DFT results

crystal, symmetry, method, result
KAg₂VO₄ (potassium silver vanadium oxide), "C2/c, #15", r2SCAN+rVV10, unit cell volume (32 atoms) 494.4 Å³
monoclinic gallium(III) selenide, -, DFT (r2SCAN), unit cell volume 504.8 Å³; number of formula units Z 4
Ba2LaAcO4Cl2, Amm2, r2SCAN+rVV10, unit cell volume 459.5 Å³; number of formula units Z 2
Ga₄NP₂As, "Cm, #8", GFN1-xTB (tight binding), unit cell volume 323.9 Å³; number of atoms in the cell 16
PbLaO₂Cl, "C2/m, #12", DFT (r2SCAN), unit cell volume 405.6 Å³; number of formula units Z 4
Tm6MgSb2, P-62m, DFT (r2SCAN), unit cell volume 246.4 Å³; number of atoms in the cell 9
Sn4CdPbS2Te4, Cm, DFT (r2SCAN), unit cell volume (Z = 2) 755.0 Å³
ZrTe, P-6m2, AM05, unit cell volume 46.45 Å³; number of atoms in the cell 2; volume per atom 23.23 Å³
Y2ZrN3, Immm, DFT (r2SCAN), unit cell volume (Z = 2) 163.2 Å³
CrWCu₈ intermetallic, "P2/m, #10", optB88-vdW, unit cell volume (Z = 1) 123.7 Å³
LaNiSn intermetallic, "Pnma, #62", DFT (r2SCAN), unit cell volume 269.2 Å³; number of formula units Z 4; volume per atom 22.43 Å³
TaNb₅N₆ (tantalum niobium nitride), "Imm2, #44", DFT (r2SCAN), unit cell volume 260.5 Å³; number of formula units Z 2
ZrTaGa4Al6, I-42m, hybrid DFT (HSE06), unit cell volume 421.2 Å³; number of formula units Z 2; volume per atom 17.55 Å³
Ta₃VSb₁₂O₃₂, "P1, #1", DFT (r2SCAN), unit cell volume 633.1 Å³; number of formula units Z 1; volume per atom 13.19 Å³
Li₂MnNpO₆ (lithium manganese neptunium oxide), "R3, #146", DFT (r2SCAN), unit cell volume (hexagonal axes) 310.5 Å³; number of atoms in the cell 30
Hf₃SSe₅, "P3m1, #156", PBE+D3(BJ), unit cell volume 213.9 Å³; number of formula units Z 1
beta-lithium aluminide, "Fd3̄m, #227", SCAN, unit cell volume 252.5 Å³; number of formula units Z 8
Nb₅Si₃ (pentaniobium trisilicide), "I4/mcm, #140", rev-vdW-DF2, unit cell volume 514.6 Å³; number of atoms in the cell 32; volume per atom 16.08 Å³
HfIn6, Fm-3m, r2SCAN+D3(BJ)-ATM, unit cell volume (28 atoms) 690.5 Å³
InAl₃N₂P₂, "P3m1, #156", DFT (r2SCAN), unit cell volume 128.7 Å³; number of formula units Z 1
Au5GeSb4, I4/mmm, DFT (r2SCAN), unit cell volume (20 atoms) 450.2 Å³; volume per atom 22.51 Å³
ZrTaFe₂ intermetallic, "P4/mmm, #123", rMS-RPBEl, unit cell volume (4 atoms) 60.27 Å³
TiTaW₂ intermetallic, "P4/mmm, #123", DFT (LDA), unit cell volume 62.90 Å³; number of formula units Z 1; volume per atom 15.73 Å³
ScPtSi (scandium platinum silicide), "Pnma, #62", DFT-PBE, unit cell volume 201.5 Å³; number of formula units Z 4; volume per atom 16.79 Å³
PbFeGe₃O₇(OH)₂·H₂O, "P2₁/m, #11", r2SCAN+U, unit cell volume 403.2 Å³; number of atoms in the cell 38; volume per atom 10.61 Å³
Ba2ZnPaS5, Cmc21, r2SCAN+rVV10, unit cell volume 945.0 Å³; number of atoms in the cell 36
Fe₆GaTi₅O₁₈ (iron gallium titanium oxide), "P1, #1", r2SCAN+U, unit cell volume 314.4 Å³; number of atoms in the cell 30; volume per atom 10.48 Å³
cubic perovskite barium titanate, -, optB88-vdW, unit cell volume 65.46 Å³; number of atoms in the cell 5
Cu₃TeSe₃Br, "R3m, #160", PET-OMat-S (machine-learned potential), unit cell volume (hexagonal axes) 576.5 Å³; number of atoms in the cell 24
TaNi₃CuZn₂Ga, "P4/nmm, #129", DFT (r2SCAN), unit cell volume 200.8 Å³; number of atoms in the cell 16; volume per atom 12.55 Å³
ScZrZn2, P4/mmm, DFT (r2SCAN), unit cell volume 73.56 Å³; number of formula units Z 1
In₈As₃PSb₄, "P3m1, #156", PET-OMAD-S (machine-learned potential), unit cell volume 495.4 Å³; number of formula units Z 1; volume per atom 30.96 Å³